Calculated properties

Calculations on P21/c La2SiO5(010) on Fm-3m Ir(111) with r2SCAN+rVV10 (remark: this method missed its lab check) yield a static permittivity of the film's bulk crystal along the normal of 14.5 and an electronic permittivity of the film's bulk crystal along the normal of 3.65.